Computed values

r2SCAN+rVV10 predicts that trigonal Ta2C(0001) deposited on Mn5Si3-type Y5Si3(10-10), coincidence cell 2 has a work of interfacial separation of 3.88 J/m2, a shortest nearest-neighbour distance across the interface of 2.58 Å and a contact potential difference of 0.707 eV.

r2SCAN meta-GGA predicts that the (112) surface plane of YCr2SiC (Cmcm) (Cr-terminated, with Si beneath) has an E_vac − E_F of 4.07 eV.

r2SCAN+U gives CaCo4O8 (C2/m) a ρ of 4.49 g/cm³ and a decomposition energy (negative if stable) of 38 meV/atom.

r2SCAN+rVV10 gives RbAgHfTeSeS (P2_1/m) a density of electronic states at ε_F of 0.056 per eV per atom.

r2SCAN meta-GGA gives Y2Ir3CuGe4 (P-4m2) a spectral width of the hyperbolic regime of 0.00 eV and an avg. Im ε_inter for λ from 800 to 2500 nm of 44.

r2SCAN+U gives Mg14MnVO16 (P4/mmm) a phonon free energy F_ph(50 K) of 72 meV/atom, a phonon free energy F_ph(100 K) of 71 meV/atom, a phonon free energy F_ph(200 K) of 67 meV/atom, a phonon free energy F_ph(298 K) of 56 meV/atom, a phonon free energy F_ph(600 K) of -14 meV/atom and a phonon free energy F_ph(1000 K) of -162 meV/atom.

r2SCAN with spin–orbit coupling predicts that p-type transport in Rb3PdF5 (P4/mbm) (remark: The holes are so heavy that they may hop rather than move in bands, which the calculation assumes) has an absolute Seebeck coefficient S(T = 300 K) at doping level N = 1e+18 cm⁻³ of 810 μV K⁻¹, an absolute Seebeck coefficient S(T = 300 K) at doping level N = 1e+19 cm⁻³ of 611 μV K⁻¹, an absolute Seebeck coefficient S(T = 300 K) at doping level N = 1e+20 cm⁻³ of 412 μV K⁻¹ and an absolute Seebeck coefficient S(T = 300 K) at doping level N = 1e+21 cm⁻³ of 208 μV K⁻¹.

HSE06 hybrid DFT gives HgSnSeTe (Amm2) (lattice parameters set to PbSnSeTe values) a computed band gap of 0.00 eV.

GGA-PBEsol predicts that BaSr2In4O9 (R32) has a volume of 14.8 Å3/atom.

HSE06 with spin–orbit coupling gives p-type transport in BiAlS3 (P2_1/c) a maximum S²σ/τ at 300 K of 14 ×10¹⁰ W/(m K² s) and a maximum S²σ/τ at 600 K of 27 ×10¹⁰ W/(m K² s).

r2SCAN meta-GGA gives La2PdGa2 (C2/m) an elastic modulus c11 of 81.5 GPa, an elastic modulus c12 of 53.3 GPa, an elastic modulus c13 of 50.7 GPa, an elastic modulus c22 of 121 GPa, an elastic modulus c23 of 55.2 GPa and an elastic modulus c33 of 117 GPa.

r2SCAN+U shifted to the HSE06 gap gives Y2W2O7 (C2/m) a computed absorption onset relative to the band gap of 0.21 eV, a direct absorption onset at α = 10 μm⁻¹ of 4.15 eV, a direct optical absorption coefficient α at λ = 589 nm of 8.5 per μm and a maximum theoretical PV efficiency for a 0.5-micrometer-thick absorber (direct absorption only) of 25.0 %.